First-principles data

| formula | space group | case | functional | remark | result |
|---|---|---|---|---|---|
| β-AgVO3 | Cm | interstitial Ag | r2SCAN with HSE06 band edges | further charges may be stable | unpaired-spin count for q = +1 0.00; unpaired-spin count for q = 0 1 |
| B-tantalum pentoxide | - | interstitial B atom | r2SCAN with HSE06 band edges | further charges may be stable | unpaired-spin count for q = +3 0.00; unpaired-spin count for q = +2 1 |
| gallium arsenide | - | Ga-site Ru | r2SCAN with HSE06 band edges | - | unpaired-spin count for q = +1 0.00; unpaired-spin count for q = 0 1; unpaired-spin count for q = -1 0.00 |
| triclinic Bi6Ti3TeO18 | P1, #1 | Te vacancy | r2SCAN with HSE06 band edges | - | unpaired-spin count for q = +4 0.00; unpaired-spin count for q = -1 1; unpaired-spin count for q = -2 2; unpaired-spin count for q = -6 0.00 |
| rhombohedral indium gallium zinc oxide | R3m, #160 | Ga-site Li | r2SCAN with HSE06 band edges | - | unpaired-spin count for q = +2 0.00; unpaired-spin count for q = 0 0.00; unpaired-spin count for q = -1 1; unpaired-spin count for q = -2 0.00 |
| CuSi2P3 | Cc | As on Si's site, site 4a at 0.48 0.08 0.5 | r2SCAN with HSE06 band edges | - | unpaired-spin count for q = +1 0.00; unpaired-spin count for q = 0 1 |
| zinc-blende cadmium sulfide | F-43m, #216 | interstitial W atom | r2SCAN with HSE06 band edges | further charges may be stable | unpaired-spin count for q = +4 2; unpaired-spin count for q = +3 3; unpaired-spin count for q = +2 2 |
| rhombohedral Ag3NSeO3 | R3c, #161 | N-site C | r2SCAN with HSE06 band edges | - | unpaired-spin count for q = +1 2; unpaired-spin count for q = 0 1; unpaired-spin count for q = -1 0.00 |